Computed values

[PBEsol] Zr3Ni4Zn2 intermetallic (C2/m, No. 12): unit cell volume (Z = 2) = 267.3 Å³
[PET-OMat-S (machine-learned potential)] Ca2CrReO6 (calcium chromium rhenium oxide) (Fm-3m, No. 225): unit cell volume (Z = 4) = 476.2 Å³